{"formula": "SrCuSi", "sg": "P63/mmc", "xc": "r2SCAN+D3(BJ)-ATM", "unit-cell volume [Å³]": 133.9, "number of atoms in the cell": 6}
{"formula": "TaRhCo4", "sg": "F-43m", "xc": "optB88-vdW", "unit-cell volume (24 atoms) [Å³]": 294.6, "volume per atom [Å³]": 12.28}
{"formula": "tantalum zirconium titanium nitride (Ta3ZrTi2N6)", "sg": "P4/mmm, No. 123", "xc": "DFT (r2SCAN)", "unit-cell volume (Z = 1) [Å³]": 126.2, "volume per atom [Å³]": 10.52}
{"formula": "CaSn(BO3)2", "sg": "R-3", "xc": "hybrid DFT (HSE06)", "unit-cell volume (hexagonal axes) [Å³]": 331.2, "number of formula units Z": 3}
{"formula": "Ag-Cu compound Ag3Cu", "sg": "P6_3/mmc, No. 194", "xc": "SOGGA", "unit-cell volume [Å³]": 121.7, "number of atoms in the cell": 8}
{"formula": "Be-Sn-Bi compound BeSnBi2", "sg": "P-3m1, No. 164", "xc": "r2SCAN+rVV10", "unit-cell volume [Å³]": 928.0, "number of atoms in the cell": 32}
{"formula": "GeTiSe3", "sg": "R-3, No. 148", "xc": "r2SCAN+D3(BJ)", "unit-cell volume (hexagonal axes, Z = 6) [Å³]": 680.9}
{"formula": "scandium nickel germanide (ScNi2Ge)", "sg": "R-3m, No. 166", "xc": "DFT (r2SCAN)", "unit-cell volume (hexagonal axes) [Å³]": 163.7, "number of formula units Z": 3}
{"formula": "Sc4TaP3N2", "sg": "Imm2, No. 44", "xc": "MACE-MPA-0 (machine-learned potential)", "unit-cell volume [Å³]": 302.5, "number of formula units Z": 2}
{"formula": "Cd4BeS4Se", "sg": "R3m", "xc": "DFT (r2SCAN)", "unit-cell volume (hexagonal axes, 30 atoms) [Å³]": 714.3}
{"formula": "magnesium indium titanium oxide (MgIn2TiO6)", "sg": "R3, No. 146", "xc": "BEEF-vdW", "unit-cell volume (hexagonal axes) [Å³]": 356.7, "number of formula units Z": 3, "volume per atom [Å³]": 11.89}
{"formula": "lanthanum iron cobalt silicide (La2FeCoSi2)", "sg": "P-4m2, No. 115", "xc": "PET-OMat-S (machine-learned potential)", "unit-cell volume (Z = 1) [Å³]": 119.3, "volume per atom [Å³]": 19.88}
{"formula": "barium bismuth aluminum sulfide (BaBiAlS4)", "sg": "C2/m, No. 12", "xc": "DFT (r2SCAN)", "unit-cell volume [Å³]": 821.9, "number of atoms in the cell": 28}
{"formula": "V5B2Si", "sg": "I4/mcm, No. 140", "xc": "PET-OMAD-S (machine-learned potential)", "unit-cell volume [Å³]": 349.3, "number of formula units Z": 4}
{"formula": "niobium tungsten oxide (NbWO4)", "sg": "Cmmm, No. 65", "xc": "optB86b-vdW", "unit-cell volume [Å³]": 137.8, "number of formula units Z": 2}
{"formula": "TiVSi4", "sg": "F222", "xc": "DFT-PBEsol", "unit-cell volume [Å³]": 316.1, "number of atoms in the cell": 24, "volume per atom [Å³]": 13.17}
{"formula": "Ru-Pt compound Ru2Pt7", "sg": "P-31m, No. 162", "xc": "DFT-PBEsol", "unit-cell volume [Å³]": 131.8, "number of formula units Z": 1}
{"formula": "Pd-Cu compound PdCu2", "sg": "P-3m1, No. 164", "xc": "SevenNet-l3i5 (machine-learned potential)", "unit-cell volume (3 atoms) [Å³]": 39.86}
{"formula": "InAl3Ga2Se5S", "sg": "Cm, No. 8", "xc": "PET-OMAD-S+D3(BJ) (machine-learned potential)", "unit-cell volume (Z = 2) [Å³]": 559.3}
{"formula": "barium bismuth oxide (Ba10Bi4O3)", "sg": "I4/mmm, No. 139", "xc": "DFT (r2SCAN)", "unit-cell volume (Z = 2) [Å³]": 1175, "volume per atom [Å³]": 34.55}
{"formula": "cadmium indium gallium sulfide (CdInGaS4)", "sg": "I-4, No. 82", "xc": "r2SCAN+rVV10", "unit-cell volume (Z = 2) [Å³]": 339.6}
{"formula": "Ac-Ni-Zn compound AcNiZn", "sg": "Pnma, No. 62", "xc": "DFT (r2SCAN)", "unit-cell volume [Å³]": 260.9, "number of atoms in the cell": 12}
{"formula": "Mg5CBi2", "sg": "Pnma, No. 62", "xc": "r2SCAN+rVV10", "unit-cell volume [Å³]": 703.4, "number of formula units Z": 4}
{"formula": "B2 HfCo", "sg": "Pm-3m, No. 221", "xc": "BEEF-vdW", "unit-cell volume [Å³]": 31.94, "number of formula units Z": 1}